First-principles data

BC8 Si was studied in DFT-PBE, where its cell volume (16 atoms) equals 295.4 Å³. Si3Ge5 (Pmm2, #25) was studied in hybrid DFT (HSE06), where its cell volume (8 atoms) equals 174.2 Å³. Ba2Ni5Ge4 (C2/m, #12) was studied in PET-OMat-S (machine-learned potential), where its cell volume (22 atoms) equals 427.4 Å³. 3C-AlN was studied in PBE+D3(BJ), where its cell volume (Z = 4) equals 83.23 Å³. Within DFT-PBEsol, Ba2SbNbO6 (P4/mmm) is found to have a cell volume (Z = 1) of 147.8 Å³. BiAsF10 (P4/m, #83) was studied in PBE+D3, where its cell volume (Z = 1) equals 182.4 Å³. pyrite-type ZnS2 was studied in optB88-vdW, where its cell volume equals 215.5 Å³, its number of atoms in the cell equals 12 and its volume per atom equals 17.96 Å³. CsAgCl2 (P-3m1, #164) was studied in DFT (r2SCAN), where its cell volume equals 118.4 Å³ and its number of atoms in the cell equals 4.